Calculated properties

Q: What does r2SCAN give for Sr5Ca3Si4 (space group Pm)?
A: The per-atom electron population of the occupied Si(3p) states is 4.4 and the normalized first moment of the occupied Si 3p projected density of states about the VBM is -0.86 eV.